Computed values

| formula | space group | method | remark | result |
|---|---|---|---|---|
| L12 YPt3 | Pm-3m | DFT (r2SCAN) | without LO-TO splitting | highest phonon wavenumber at q = 0 (without LO–TO splitting) 197 cm-1 |
| HfNi2Zn | Fm-3m, cubic | DFT (r2SCAN) | - | compression modulus 170 GPa |